DFT results

## tetragonal TiV₂O₆ (P4₂/mnm, no. 136)
r²SCAN results
cell volume V: 179.6 Å³
number of formula units Z: 2
volume per atom: 9.980 Å³

## tetragonal ordered InAs₀.₅Sb₀.₅ (P-4m2, no. 115)
r²SCAN results
volume of the unit cell (4 atoms): 127.2 Å³

## rhombohedral CaIn₂PbBr₆ (R3, no. 146)
TPSS results
unit cell volume (hexagonal axes, Z = 3): 1135 Å³

## tarbuttite (HZn₂PO₅)
PBEsol results
cell volume V: 193.8 Å³
number of formula units Z: 2

## orthorhombic YN (Cmmm, no. 65)
r²SCAN results
cell volume V: 194.0 Å³
number of atoms in the cell: 12

## cubic Ca₄Cd₃Pb (Im-3m, no. 229)
r2SCAN+rVV10 results
unit cell volume: 441.3 Å³
number of atoms in the cell: 16

## monoclinic In₄Al₂B₂SbAs₇ (Cm, no. 8)
PBEsol results
unit-cell volume: 752.1 Å³
number of formula units Z: 2

## monoclinic Fe₂Ga₂VO₈ (C2/m, no. 12)
r2SCAN+U results
unit cell volume (Z = 4): 585.0 Å³

## orthorhombic YNbNi₂Sn₂ (Pmn2₁, no. 31)
r²SCAN results
unit-cell volume: 233.4 Å³
number of formula units Z: 2

## A15 Nb₃Si (Pm-3n, no. 223)
PBEsol results
cell volume (Z = 2): 129.3 Å³

## ScSb3SeTe5 (Cm)
SevenNet-0+D3(BJ) (machine-learned potential) results
cell volume: 572.3 Å³
number of formula units Z: 2

## orthorhombic TaPtSi (Pnma, no. 62)
HSE12 results
volume of the conventional unit cell (Z = 4): 179.4 Å³
volume per atom: 14.95 Å³

## monoclinic RbK₂PuF₆ (P2₁/c, no. 14)
r²SCAN results
unit cell volume: 409.8 Å³
number of formula units Z: 2

## Bi2Al4O9 (Pbam)
r²SCAN results
volume of the unit cell (Z = 2): 358.2 Å³
volume per atom: 11.94 Å³

## cubic K₃AgO (Pm-3m, no. 221)
r²SCAN results
unit cell volume: 148.3 Å³
number of atoms in the cell: 5

## tetragonal BaMgCu₅P₂ (P4/mmm, no. 123)
PBEsol results
unit cell volume: 146.3 Å³
number of formula units Z: 1
volume per atom: 16.25 Å³

## monoclinic In₅N₂PSbAs (Cm, no. 8)
r²SCAN results
volume of the unit cell: 458.6 Å³
number of formula units Z: 2

## trigonal FeO₂ (P-31m, no. 162)
r2SCAN+U results
unit cell volume: 103.0 Å³
number of atoms in the cell: 9

## trigonal ordered Mg₀.₇₅Hg₀.₂₅Se₀.₅Te₀.₅ (P3m1, no. 156)
PET-OMat-S (machine-learned potential) results
unit cell volume: 250.0 Å³
number of atoms in the cell: 8
volume per atom: 31.25 Å³

## orthorhombic HgSi₂O₄ (Imma, no. 74)
HSE06 results
unit-cell volume: 457.8 Å³
number of atoms in the cell: 28

## tetragonal Pt₅Al (P4/mmm, no. 123)
EAM (force field) results
volume of the unit cell: 90.67 Å³
number of formula units Z: 1
volume per atom: 15.11 Å³

## monoclinic NbSnSe₄ (C2/m, no. 12)
r2SCAN+D3(BJ) results
volume of the unit cell: 296.8 Å³
number of formula units Z: 2

## cubic MgYCu₄ (F-43m, no. 216)
PBEsol results
cell volume: 361.0 Å³
number of atoms in the cell: 24

## trigonal ordered BeCd₀.₅Zn₁.₅Te₃ (P3m1, no. 156)
PBEsol results
unit cell volume: 322.8 Å³
number of atoms in the cell: 12

## tetragonal Cr₂Ru₃Cu (P4/mmm, no. 123)
PBEsol results
volume of the unit cell (6 atoms): 75.00 Å³

## trigonal Gd₃Au₂In (P-3m1, no. 164)
r²SCAN results
cell volume V (Z = 1): 148.3 Å³

## tetragonal SnGeSi₆ (P-42m, no. 111)
SCAN results
cell volume: 175.7 Å³
number of formula units Z: 1

## RuGaCl6 (R-3)
CHGNet 0.3.0 (machine-learned potential) results
unit cell volume (hexagonal axes): 532.8 Å³
number of atoms in the cell: 24
volume per atom: 22.20 Å³

## monoclinic PtPdSi₂ (P2₁/m, no. 11)
PET-OMat-S (machine-learned potential) results
conventional cell volume (8 atoms): 121.7 Å³
volume per atom: 15.22 Å³

## Ag4CdZn7In4Te16 (I-4)
HSEsol results
conventional cell volume: 1962 Å³
number of formula units Z: 2
volume per atom: 30.65 Å³

## trigonal TiSi₂C₃ (P3m1, no. 156)
PBEsol results
unit cell volume: 134.6 Å³
number of atoms in the cell: 12

## cubic V₃Zn (Pm-3n, no. 223)
r²SCAN results
unit cell volume: 110.2 Å³
number of atoms in the cell: 8